DFT results

molybdenum monoarsenide (MoAs) (P6̄m2), -3% axial strain in the [0001] direction by PBEsol+DMFT -> electronic specific heat coefficient Cel/T 2.730 mJ/(mol K²)